Task: estimate the r2SCAN meta-GGA result for Na3Mg2Zr8Cd3N4 (P-6m2, no. 187).
Answer: unit cell volume (Z = 1) 400.0 Å³ and volume per atom 20.00 Å³